Simulation summary

| Crystal | Symmetry | Functional | Shear modulus [GPa] | Modulus of elasticity [GPa] | ν | ρ [g/cc] | K [GPa] | Ranganathan–Ostoja-Starzewski anisotropy index |
|---|---|---|---|---|---|---|---|---|
| SnSbTeSe2 | P21/m | r²SCAN+rVV10 | 9.7 | 25.7 | 0.33 | 5.68 | 23.0 | 5.6 |